Simulation summary

Task: estimate the r2SCAN meta-GGA result for amorphous Co78Nb15B7 (remark: a learned potential made the glass; this method failed its lab check).
Answer: vibrational thermal conductivity at 300 K 0.87 W m-1 K-1

Q: What does r2SCAN meta-GGA give for amorphous Fe65B25Si10 (remark: a learned potential made the glass; this method failed its lab check)?
A: The vibrational thermal conductivity at 300 K is 0.85 W m-1 K-1.